Computed values

monoclinic Tl2CdNp3O12 (space group C2/m, no. 12)
functional: r²SCAN
cell volume V: 672.1 Å³
number of atoms in the cell: 36
volume per atom: 18.67 Å³